First-principles data

formula & symmetry & functional & remark & result \\
\hline
monoclinic Al$_{2}$GeSiO$_{7}$ & Cm & DFT-PBE & - & volume of the unit cell 237.1 Å³; number of atoms in the cell 22 \\
rhombohedral digallium trisulfide & R$\bar{3}$c & SevenNet-0 (machine-learned potential) & - & conventional cell volume (hexagonal axes, Z = 6) 569.9 Å³; volume per atom 19.00 Å³ \\
cubic Laves phase lanthanum dialuminide & - & HSEsol & - & unit cell volume 527.3 Å³; number of formula units Z 8 \\
La2Si2O7 & C2/m & vdW-DF3-opt2 & - & unit cell volume (22 atoms) 324.3 Å³; volume per atom 14.74 Å³ \\
trigonal Ni$_{2}$ZrTe$_{4}$ & P$\bar{3}$m1 & r²SCAN+rVV10 & - & unit-cell volume (7 atoms) 153.8 Å³ \\
orthorhombic BaCaAg & Cmcm & DFT-PBEsol & - & volume of the conventional unit cell 418.6 Å³; number of atoms in the cell 12; volume per atom 34.88 Å³ \\
nickel & - & RPBE & - & conventional cell volume (4 atoms) 44.86 Å³ \\
rock-salt hafnium(IV) carbide & - & DFT (LDA) & - & cell volume V 96.01 Å³; number of atoms in the cell 8 \\
rhombohedral PbBi$_{6}$O$_{12}$ & R$\bar{3}$ & r²SCAN+rVV10 & - & conventional cell volume (hexagonal axes) 871.0 Å³; number of formula units Z 3 \\
Mg2Sn2Se3Te & Amm2 & rVV10 & - & unit-cell volume 445.2 Å³; number of atoms in the cell 16 \\
T2-MgAl$_{2}$C$_{2}$ & - & DFT-r2SCAN & - & conventional cell volume (5 atoms) 56.76 Å³ \\
trigonal ZrTaNb$_{2}$N$_{4}$ & P3m1 & SevenNet-l3i5 (machine-learned potential) & - & cell volume 89.23 Å³; number of atoms in the cell 8; volume per atom 11.15 Å³ \\
monoclinic RbGdSiSe$_{4}$ & P2$_{1}$ & r²SCAN+rVV10 & - & conventional cell volume 402.1 Å³; number of formula units Z 2 \\
BaAuIn2Si & I4mm & MS-PBEl & - & conventional cell volume (10 atoms) 252.0 Å³; volume per atom 25.20 Å³ \\
Nb6FePd & Pm-3 & PET-OMat-S (machine-learned potential) & - & conventional cell volume (Z = 1) 136.8 Å³; volume per atom 17.11 Å³ \\
tetragonal silver metaniobate & P4mm & SCAN & - & unit-cell volume 64.08 Å³; number of atoms in the cell 5 \\
tetragonal Co$_{8}$Sb$_{3}$As & P4mm & DFT-PBEsol & - & volume of the conventional unit cell 160.2 Å³; number of formula units Z 1 \\
orthorhombic PtNiGe$_{2}$ & Pmn2$_{1}$ & WC & - & unit cell volume 119.7 Å³; number of formula units Z 2 \\
Cd3ZnTe4 & R3m & Stillinger-Weber (force field) & - & cell volume V (hexagonal axes) 778.4 Å³; number of atoms in the cell 24 \\
rhombohedral Dy$_{3}$ScS$_{6}$ & R$\bar{3}$ & DFT-r2SCAN & - & volume of the conventional unit cell (hexagonal axes, Z = 3) 750.0 Å³ \\
triclinic Y$_{4}$Ta$_{2}$O$_{11}$ & P$\bar{1}$ & DFT-PBEsol & doubtful: the cell isn't fully relaxed & volume of the conventional unit cell 421.9 Å³; number of atoms in the cell 34 \\
rhombohedral ordered AlP$_{0.5}$Sb$_{0.5}$ & R3m & DFT-PBE & - & cell volume (hexagonal axes) 302.8 Å³; number of atoms in the cell 12; volume per atom 25.23 Å³ \\
Ti2TaCu3 & Cmmm & DFT-r2SCAN & - & conventional cell volume 171.3 Å³; number of atoms in the cell 12; volume per atom 14.28 Å³ \\
CdZn2Be2S5 & C2 & r²SCAN+rVV10 & - & conventional cell volume 361.2 Å³; number of formula units Z 2; volume per atom 18.06 Å³ \\